When BaSr5Au4Zn4As8 (space group C2/m) (P = 0.5 GPa) is calculated with r2SCAN, the longest distance from Au to its first shell of neighbours is 2.565 Å and the change in volume is -0.843 %.